First-principles data

zinc-blende GaN in F-43m; GFN1-xTB (tight binding); conventional cell volume (8 atoms): 103.3 Å³; volume per atom: 12.91 Å³
GeSiAs in R-3m; r2SCAN+D4; conventional cell volume (hexagonal axes, Z = 6): 409.0 Å³